## Nb₂Ru₂SbAs (Pm)
r²SCAN results
effective electron mass m*_e (∥ [101]): 0.29 m_e
effective electron mass m*_e (∥ [10−1]): 0.34 m_e
effective mass of electrons along the crystallographic b axis: 0.34 m_e

## MgAl₂O₄ (magnesium aluminium oxide) (Imma)
r²SCAN results
electron effective mass along [100]: 0.37 m_e
m_e*[001]: 0.41 m_e
effective mass of electrons along the crystallographic b axis: 0.41 m_e

## RbK₂AgBr₄ (Cmcm)
r2SCAN+rVV10 results
electron effective mass along [100]: 0.35 m_e
effective mass of electrons along the crystallographic b axis: 0.51 m_e
m_e*[001]: 0.51 m_e

## SrSeO₃ (strontium selenite) (Pnma)
r²SCAN results
m_e*[001]: 1.7 m_e
effective mass of electrons along the crystallographic b axis: 2.8 m_e
electron effective mass along [100]: 8.1 m_e

## Ag6Se2S (C2/c)
r²SCAN results
effective mass of electrons at an angle of 12° to the crystallographic a axis: 0.18 m_e
electron effective mass at 12° from the normal to the ab plane: 0.40 m_e
effective mass of electrons along the crystallographic b axis: 0.81 m_e

## SrFeTeO₆ (C2)
r2SCAN+U results
effective mass of electrons at an angle of 15° to the normal of the (100) plane: 1.4 m_e
effective mass of electrons along the crystallographic b axis: 3.3 m_e
m_e* (15° from [001]): 5.3 m_e

## Na₃Mg₂P₅O₁₆ (P2/c)
r²SCAN results
effective mass of electrons along the crystallographic b axis: 0.55 m_e
effective mass of electrons at an angle of 24° to [101]: 0.57 m_e
effective mass of electrons at an angle of 35° to [10−1]: 0.58 m_e

## K₆ZnO₄ (P6₃mc)
r²SCAN results
m_n* parallel to the (001) plane: 0.49 m_e
m_e*[001]: 0.54 m_e